DFT results

cesium rubidium aluminum fluoride CsRbAl2F8 in #148 | HSE06 | calculated band gap: 8.96 eV
Ir-Cu-Zn compound Ir2CuZn in #99 | r2SCAN | lowest optical phonon at the zone centre (negative if imaginary): 109.7 cm⁻¹
cadmium beryllium sulfide CdBeS2 in #33 | r2SCAN | energy above hull: 31 meV/atom | cohesive energy: 3.68 eV/atom | density: 4.03 g/cm³
amorphous TiO2, Zn on Ti's site, mean over sites | r2SCAN (remark: the same calculation in HSE06 failed its lab check; a learned potential made the glass) | transition level above valence band (0/-1): 1.39 eV | transition level above valence band (-1/-2): 0.66 eV | transition level above valence band (0/-2): 1.03 eV
C8H9IO2 in Cmc21 | r2SCAN+rVV10 | hole mass (along c): 1.9 m_e | hole mass (along a): 3.2 m_e | hole mass (along b): 5.9 m_e
lead beryllium zinc selenide PbBeZn2Se4 in #156 | SCAN | hole mass (harmonic mean over directions): 0.439 m_e
Bi2S6O21 in P-1, O vacancy, site 2i at 0.23 0.7 0.03 | r2SCAN with HSE06 band edges (remark: further charges may be stable) | transition level above valence band (0/-1): 3.90 eV | transition level below conduction band (0/-1): 2.05 eV
strontium titanium oxide Sr2Ti3O8 in #12, hole carriers | HSE06 + SOC | Seebeck coefficient at 900 K (doping 1e+18 per cm³): 840 μV/K | Seebeck coefficient at 900 K (doping 1e+19 per cm³): 641 μV/K | Seebeck coefficient at 900 K (doping 1e+20 per cm³): 443 μV/K | Seebeck coefficient at 900 K (doping 1e+21 per cm³): 250 μV/K
gallium aluminum phosphide GaAl2P3 in #20 | GFN1-xTB (tight binding) | volume: 21.8 Å³ per atom
Hf-Ti-Al compound Hf2TiAl in #123 | r2SCAN | states at the Fermi level per eV per atom of its element (Hf 5d): 0.81 | states at the Fermi level per eV per atom of its element (Ti 3d): 1.06 | states at the Fermi level per eV per atom of its element (Al 3p): 0.20
Sr-Ca-Cu-Ga compound SrCaCuGa in #38 | r2SCAN | bulk modulus: 36 GPa
sodium scandium chromium selenide Na4Sc3CrSe8 in #166 | r2SCAN | field gradient Vzz (Sc): 0.55 ×10²¹ V/m² | field gradient's asymmetry (Sc): 0.15 | quadrupole coupling size (Sc): 2.91 MHz | highest NQR line (Sc): 0.621 MHz | field gradient Vzz (Cr): -0.48 ×10²¹ V/m² | field gradient's asymmetry (Cr): 0.02
stannite SnCdCu2S4, hole carriers | HSE06 + SOC | Seebeck coefficient at 900 K (doping 1e+18 per cm³): 711 μV/K | Seebeck coefficient at 900 K (doping 1e+19 per cm³): 530 μV/K | Seebeck coefficient at 900 K (doping 1e+20 per cm³): 335 μV/K | Seebeck coefficient at 900 K (doping 1e+21 per cm³): 156 μV/K
lithium vanadium oxide Li2V3O6 in #1 | r2SCAN+U | energy above hull: 54 meV/atom | density: 4.07 g/cm³
UPdSb2 in P4/nmm | r2SCAN | density: 10.30 g/cm³ | energy above competing phases: 5 meV/atom | cohesive energy: 4.30 eV/atom | states at Fermi level: 0.68 per eV per atom
Cu3(PO4)2·H2O in #15 | r2SCAN | nearest neighbours (H–O): 1.00 Å | nearest neighbours (P–O): 1.50 Å | nearest neighbours (Cu–O): 1.90 Å
BaSn2S3 in P21/m, electrons | HSE06 + SOC | Seebeck coefficient at 600 K (doping 1e+18 per cm³): -573 μV/K | Seebeck coefficient at 600 K (doping 1e+19 per cm³): -374 μV/K | Seebeck coefficient at 600 K (doping 1e+20 per cm³): -178 μV/K | Seebeck coefficient at 600 K (doping 1e+21 per cm³): -43 μV/K
thallium zinc neptunium bromide TlZn2NpBr8 in #148 | r2SCAN+rVV10 | energy above hull: 73 meV/atom | cohesive energy: 3.13 eV/atom | density: 5.35 g/cm³ | formation energy with spin-orbit coupling: -1.214 eV/atom
Bi2MgTiO6 in R3 | r2SCAN (remark: signs depend on the cell's orientation) | second-harmonic coefficient (d33): -8.82 pm/V | second-harmonic coefficient (d31): -6.55 pm/V | second-harmonic coefficient (d11): -2.19 pm/V | second-harmonic coefficient (d22): 1.53 pm/V
Ti-Cr compound Ti6Cr7 in #166 | PBEsol | mean energy of a set of vacancies: 2.74 eV
praseodymium rhodium sulfide PrRhS3 in #62 | r2SCAN | shear modulus: 43 GPa | Young's modulus: 112 GPa
Ti-W-Co compound Ti3W6Co in #123, double counting: fixed, bands: pbesol, kelvin: 600 | PBEsol+DMFT at 600 K with a fixed double counting | magnetic ions' share of the states at the poorer edge of the gap by DMFT, taken as 0 if there is no gap or a wide band sets it: 0.00 %
scandium palladium telluride Sc2Pd9Te in #123 | r2SCAN | calculated band gap: 0.00 eV
La-Sc-In compound LaSc2In2 in #127 | r2SCAN | width of hyperbolic range: 0.00 eV | mean interband ε2 from 800 to 2500 nm: 34
Mg-Cu-Ga compound Mg6CuGa in #139 | r2SCAN | interband ε2 (3 eV): 3.9 | interband ε2 (5 eV): 1.5
Sc-Co-Sn compound Sc2Co2Sn in #71 | HSE06 | calculated band gap: 0.00 eV
MgCu5 in C2/m, (100) surface, 3.9 Å film | PBEsol | surface energy: 1.86 J/m²
monoclinic ZrO2 in #14, Ta atom occupying a Zr lattice site | HSE06 (remark: further charges may be stable) | zero phonon line (hole capture at charge 0): 4.57 eV | relaxation energy (hole capture at charge 0): 0.84 eV | mean phonon energy (hole capture at charge 0): 81 meV | lower bound on the Huang Rhys factor (hole capture at charge 0): 10.4 | classical barrier to nonradiative capture (hole capture at charge 0): 4.11 eV | emission peak if radiative (hole capture at charge 0): 3.72 eV
Sn2As2Te5 in #164 | r2SCAN+rVV10 | electron density of states mass: 0.62 m_e | effective density of conduction states at 300 K: 1.2e+19 per cm³ | distance to the next conduction band: 0.12 eV | hole mass: 0.11 m_e | hole density of states mass: 0.52 m_e | effective density of valence states at 300 K: 9.4e+18 per cm³
Ca-Rh-Ni compound Ca2Rh3Ni in #166, ε_[1-100] = +2%, uniaxial | PBEsol | density of states within about 0.2 eV of the Fermi level: 0.902 states/eV per atom | energy relative to the unstrained cell: 3.001 meV/atom | uniaxial stress, positive in tension: 2.934 GPa
dehydroxylated pyrophyllite (Al2Si4O11) in P-1 | HSE06 | electronic permittivity: 2.33 | refractive index: 1.53 | birefringence: 0.028 | reflectance below the gap: 0.043 | electronic polarisability: 15.9 Å³ per formula unit
C22H17N in #5, at 3 GPa | r2SCAN+D3(BJ) | calculated band gap: 2.82 eV